Computed values

crystal & space group & case & functional & result \\
\hline
NiAs-type NiBi & P63/mmc & - & GGA-PBE & average DOS within approximately ±0.2 eV of the Fermi level 0.675 states/eV per atom; mean Fermi speed 5.946 10⁵ m/s \\
LaCl & P63/mmc & - & GGA-PBEsol & ρ(300 K) 17.1 μΩ cm \\
WReS$_4$ & - & nanosheet & MS2 & workfunction 4.42 eV \\
tetragonal RhNiAg$_2$ & P4/mmm & - & MACE-MPA-0 (machine-learned potential) & lowest Γ-point phonon frequency excluding acoustic modes (imaginary reported as negative) 89.02 cm^-1 \\
tetragonal NaMoReO$_6$ & P4/nmm & - & GGA-PBE & net magnetization 0.00 μB per atom \\
rhombohedral Sr$_3$NbON$_3$ & R3m & temperature: 600, bands: hse06, doping: 21 & r²SCAN's bands fitted to HSE06's (with spin-orbit coupling) & bandgap of the input band structure (HSE06 with spin-orbit coupling, negative if the bands overlap) 2.48 eV \\
trigonal YGaN$_2$ & P3m1 & - & GGA-PBEsol & volume per atom 14.6 A^3/atom \\
tetragonal RbAlF$_4$ & P4/mmm & - & r²SCAN+rVV10 & lowest optical phonon frequency at Γ 86 cm^-1; maximum phonon frequency ω$_{max}$ at Γ (with NAC) 779 cm^-1 \\
orthorhombic ZrCl$_4$ & Cmmm & temperature: 600, bands: hse06, doping: 20 & Boltzmann transport at a constant relaxation time (r²SCAN's bands fitted to HSE06's, with spin-orbit coupling) & constant-relaxation-time thermoelectric power for 10²⁰ holes/cm³ at 600 K 370 uV/K; p-type conductivity mass at 600 K and a doping level of 10²⁰ cm⁻³ 2.58 m₀; complexity factor (p-type, 10²⁰ carriers/cm³, 600 K) 2.0; (S²σ)_max for hole doping (CRTA, τ = 10 fs, T = 600 K) 31.4 μW/(cm K²); peak thermoelectric power factor (PF) for holes along the most favourable axis at 600 K with a constant relaxation time of 10 fs 62.2 μW/(cm K²); p-type PF_best/PF_worst at 600 K and the optimal doping for the best axis 4.8 \\
TlTiS2 & P-3m1 & - & r2SCAN meta-GGA & formation energy -1.21 eV/atom \\
CoSn-type RhPb & - & - & GGA-PBE & D$_{calc}$ 11.94 g/cm^3; energy relative to the most stable decomposition products -10 meV per atom; cohesive energy E$_c$ 4.40 eV/atom; D(E$_F$) 0.36 per eV per atom \\
Cd2SiO4 & Fd-3m & - & r2SCAN meta-GGA & D$_{calc}$ 6.41 g/cm^3; energy relative to the most stable decomposition products 119 meV per atom; cohesive energy E$_c$ 4.55 eV/atom \\
manganese titanium molybdenum oxide (Mn2TiMoO6) & R3, no. 146 & - & r²SCAN+U & D$_{calc}$ 5.24 g/cm^3 \\
hexagonal AgAl$_3$ & P$\bar{6}$m2 & - & vdW-DF2 & volume per atom 18.2 A^3/atom \\
Lu2CdSe4 & Fd-3m & - & GGA-PBEsol & harmonic mean of the directional hole effective masses 0.281 m₀ \\
orthorhombic YRhH$_3$ & Cmcm & wavelength: 633, thickness: 10 & r2SCAN meta-GGA & b* (yellowness/blueness) 19; C* 19; solar-weighted absorptance of a planar surface 49 %; T$_{vis}$ (daylight, 10 nm thick film) 37 %; hyperbolic bandwidth 1.76 eV; variation of reflectance R with polarisation at 633 nm 31 points \\